Computed values

1. YScCu (I4mm, no. 107): HSE06 hybrid DFT cell volume 137.2 Å³, number of formula units Z 2
2. niobium dioxide (NbO<sub>2</sub>) (Pbca, no. 61): r2SCAN meta-GGA cell volume (24 atoms) 258.5 Å³, volume per atom 10.77 Å³
3. HgInTe2 (R-3m): r2SCAN+rVV10 volume of the conventional unit cell (hexagonal axes, 12 atoms) 342.0 Å³
4. TlGaSi<sub>3</sub>O<sub>8</sub> (P-1, no. 2): r2SCAN meta-GGA volume of the unit cell (26 atoms) 380.1 Å³
5. Cd<sub>2</sub>TeSe (P3m1, no. 156): Stillinger-Weber (force field) unit-cell volume 123.0 Å³, number of formula units Z 1
6. Cs<sub>2</sub>NiP<sub>2</sub> (Cmcm, no. 63): r2SCAN+rVV10 cell volume 582.6 Å³, number of formula units Z 4, volume per atom 29.13 Å³
7. Hf<sub>3</sub>P<sub>4</sub> (P-3m1, no. 164): r2SCAN+rVV10 unit cell volume (Z = 1) 131.4 Å³
8. Hf6PtSe2 (P-62m): r2SCAN meta-GGA cell volume V 175.1 Å³, number of atoms in the cell 9
9. Rb<sub>4</sub>Au<sub>7</sub>Sn<sub>2</sub> (R-3m, no. 166): DFT (PBE) unit cell volume (hexagonal axes) 1237 Å³, number of formula units Z 3
10. Rh4GaAl3 (P4/mmm): DFT (PBEsol) cell volume V (8 atoms) 105.5 Å³
11. Al<sub>5</sub>InAs<sub>3</sub>P<sub>3</sub> (P1, no. 1): MACE-MPA-0+D3(BJ) (machine-learned potential) unit-cell volume 266.6 Å³, number of formula units Z 1
12. gadolinium trifluoride (GdF<sub>3</sub>) (P6<sub>3</sub>/m, no. 176): PET-OMat-S+D3(BJ) (machine-learned potential) unit cell volume (8 atoms) 114.0 Å³
13. Cs2ZnSiS4 (C2): r2SCAN+rVV10 unit cell volume (Z = 2) 471.5 Å³
14. CdHgZnTe<sub>3</sub> (P3m1, no. 156): MS2 conventional cell volume 192.4 Å³, number of atoms in the cell 6, volume per atom 32.07 Å³
15. silver tantalate (AgTaO<sub>3</sub>) (Pnma, no. 62): HSE06 hybrid DFT cell volume 243.2 Å³, number of formula units Z 4, volume per atom 12.16 Å³
16. BeCd<sub>2</sub>SSe<sub>2</sub> (Imm2, no. 44): r2SCAN meta-GGA cell volume (Z = 2) 280.8 Å³
17. NaLiO<sub>2</sub> (P6<sub>3</sub>/mmc, no. 194): DFT-LDA conventional cell volume 76.49 Å³, number of formula units Z 2
18. Sr<sub>3</sub>In (P4/mmm, no. 123): r2SCAN+rVV10 unit cell volume (Z = 1) 176.6 Å³
19. Ruddlesden-Popper Ba<sub>2</sub>ZrO<sub>4</sub> (I4/mmm, no. 139): PET-OMAD-S (machine-learned potential) cell volume V 233.0 Å³, number of atoms in the cell 14
20. GaAlS<sub>3</sub> (C2/m, no. 12): PET-OMAD-S (machine-learned potential) unit cell volume (Z = 4) 373.1 Å³, volume per atom 18.65 Å³
21. MgGeSb2 (I-42d): r2SCAN+rVV10 unit cell volume (Z = 4) 496.6 Å³
22. TmNi2B2C (thulium nickel borocarbide) (I4/mmm): MS2 unit-cell volume (12 atoms) 124.9 Å³
23. TiTa<sub>2</sub>AgZnSn<sub>2</sub>Ge (Pbcm, no. 57): r2SCAN meta-GGA unit cell volume 597.8 Å³, number of formula units Z 4
24. AmOF (R-3m): r2SCAN meta-GGA unit cell volume (hexagonal axes) 264.8 Å³, number of formula units Z 6
25. Mn4CrO5(OH)5 (Cm): r2SCAN+rVV10 unit cell volume (40 atoms) 359.6 Å³
26. sodium aluminum carbonate hydroxide (NaAl(CO<sub>3</sub>)(OH)<sub>2</sub>) (Imma, no. 74): r2SCAN meta-GGA conventional cell volume 389.6 Å³, number of formula units Z 4
27. MnFePd<sub>6</sub> (P4/mmm, no. 123): SevenNet-l3i5 (machine-learned potential) unit cell volume 119.2 Å³, number of formula units Z 1
28. VTaO<sub>4</sub> (P2<sub>1</sub>/c, no. 14): MACE-MPA-0 (machine-learned potential) volume of the unit cell 138.4 Å³, number of formula units Z 2
29. Ca<sub>2</sub>La<sub>3</sub>Ge<sub>5</sub> (C2/m, no. 12): r2SCAN meta-GGA unit cell volume 4166 Å³, number of atoms in the cell 160, volume per atom 26.04 Å³
30. Cd2MnO4 (Fmmm): MACE-MPA-0 (machine-learned potential) unit cell volume 336.7 Å³, number of formula units Z 4
31. PtGaAl (P4/nmm): r2SCAN meta-GGA unit cell volume (6 atoms) 103.5 Å³
32. NaBiO2 (C2/c): r2SCAN meta-GGA cell volume V (Z = 4) 248.3 Å³